formula	symmetry	theory	result
La4 N1 Sb1 Sn1	Cmcm	r2SCAN+rVV10	principal component of the electric field gradient at the tin site -3.04 ×10²¹ V/m²; EFG asymmetry parameter η at the Sn site 0.94; principal component of the electric field gradient at the antimony site 4.95 ×10²¹ V/m²; EFG asymmetry parameter η at the Sb site 0.59; unsigned quadrupole coupling constant (QCC) of Sb 65.0 MHz; highest Sb NQR frequency 18.4 MHz
TlAuBr2Cl2	C2/c	r2SCAN+rVV10	principal component of the electric field gradient at the thallium site 1.61 ×10²¹ V/m²; principal component of the electric field gradient at the bromine site 57.4 ×10²¹ V/m²; EFG asymmetry parameter η at the Br site 0.06; unsigned quadrupole coupling constant (QCC) of Br 429 MHz; highest Br NQR frequency 214 MHz
Al3 Fe8 Hf1	P3m1	r2SCAN	principal component of the electric field gradient at the hafnium site -3.56 ×10²¹ V/m²; EFG asymmetry parameter η at the Hf site 0.00; unsigned quadrupole coupling constant (QCC) of Hf 290 MHz; highest Hf NQR frequency 62.2 MHz
Cu1 Lu1 Pb1 S1 Se2	Cmcm	r2SCAN	principal component of the electric field gradient at the sulfur site -5.31 ×10²¹ V/m²; EFG asymmetry parameter η at the S site 0.66; unsigned quadrupole coupling constant (QCC) of S 8.91 MHz; highest S NQR frequency 4.77 MHz
Nb2Au	Fmmm	r2SCAN	principal component of the electric field gradient at the niobium site 3.04 ×10²¹ V/m²; unsigned quadrupole coupling constant (QCC) of Nb 23.5 MHz; highest Nb NQR frequency 3.90 MHz
Mg2Ag8Au	C2/m	r2SCAN	principal component of the electric field gradient at the magnesium site 0.22 ×10²¹ V/m²; unsigned quadrupole coupling constant (QCC) of Mg 1.04 MHz; highest Mg NQR frequency 0.311 MHz
F11 O1 V4	P1	r2SCAN+U	principal component of the electric field gradient at the oxygen site 0.46 ×10²¹ V/m²; EFG asymmetry parameter η at the O site 0.53; unsigned quadrupole coupling constant (QCC) of O 0.284 MHz; highest O NQR frequency 0.081 MHz
C$_{16}$H$_{20}$Mo$_6$N$_6$O$_{22}$Zn	P$\bar{1}$	r2SCAN+rVV10	principal component of the electric field gradient at the zinc site -1.53 ×10²¹ V/m²; EFG asymmetry parameter η at the Zn site 0.95; unsigned quadrupole coupling constant (QCC) of Zn 4.52 MHz; highest Zn NQR frequency 1.21 MHz
Pd8Pt2In	C2/m	r2SCAN	principal component of the electric field gradient at the indium site -0.87 ×10²¹ V/m²; EFG asymmetry parameter η at the In site 0.51; unsigned quadrupole coupling constant (QCC) of In 16.3 MHz; highest In NQR frequency 2.65 MHz
Y2Mg3Cu	R-3m	r2SCAN	principal component of the electric field gradient at the copper site 2.22 ×10²¹ V/m²; EFG asymmetry parameter η at the Cu site 0.00; unsigned quadrupole coupling constant (QCC) of Cu 11.8 MHz; highest Cu NQR frequency 5.92 MHz
Ga4 La1 Ti2	I4/mmm	r2SCAN	principal component of the electric field gradient at the lanthanum site 7.74 ×10²¹ V/m²; EFG asymmetry parameter η at the La site 0.00; unsigned quadrupole coupling constant (QCC) of La 38.6 MHz; highest La NQR frequency 8.26 MHz; principal component of the electric field gradient at the titanium site -1.22 ×10²¹ V/m²; EFG asymmetry parameter η at the Ti site 0.00
BaSrCoF6	P-31c	r2SCAN+U	principal component of the electric field gradient at the barium site -0.66 ×10²¹ V/m²; EFG asymmetry parameter η at the Ba site 0.00; unsigned quadrupole coupling constant (QCC) of Ba 3.74 MHz; highest Ba NQR frequency 1.87 MHz; principal component of the electric field gradient at the strontium site 7.61 ×10²¹ V/m²; EFG asymmetry parameter η at the Sr site 0.00
Br6 K3 Rb2 Tl1	C2/m	r2SCAN+rVV10	principal component of the electric field gradient at the rubidium site -0.73 ×10²¹ V/m²; EFG asymmetry parameter η at the Rb site 0.38; unsigned quadrupole coupling constant (QCC) of Rb 2.34 MHz; highest Rb NQR frequency 1.20 MHz; principal component of the electric field gradient at the thallium site -1.39 ×10²¹ V/m²; EFG asymmetry parameter η at the Tl site 0.24
Ag1 La1 Y1	Cmcm	r2SCAN	principal component of the electric field gradient at the lanthanum site 4.88 ×10²¹ V/m²; EFG asymmetry parameter η at the La site 0.14; unsigned quadrupole coupling constant (QCC) of La 24.3 MHz; highest La NQR frequency 5.20 MHz; principal component of the electric field gradient at the yttrium site 6.51 ×10²¹ V/m²; EFG asymmetry parameter η at the Y site 0.23
Br1 F2 Na1 Sn1	P2$_1$/m	r2SCAN	principal component of the electric field gradient at the bromine site -6.08 ×10²¹ V/m²; EFG asymmetry parameter η at the Br site 0.56; unsigned quadrupole coupling constant (QCC) of Br 45.4 MHz; highest Br NQR frequency 23.8 MHz
C$_{17}$H$_{12}$N$_2$O	P$\bar{1}$	r2SCAN+rVV10	principal component of the electric field gradient at the oxygen site 17.0 ×10²¹ V/m²; EFG asymmetry parameter η at the O site 0.57; unsigned quadrupole coupling constant (QCC) of O 10.5 MHz; highest O NQR frequency 3.00 MHz